First-principles data

hexagonal Be3N2 by r2SCAN+rVV10 → E_f -1.23 eV per atom [experiment: formation enthalpy -1.184 eV/atom (hexagonal, 298.15 K)]
MgBe4S5 (I-4) by DFT-r2SCAN → E_f -1.26 eV per atom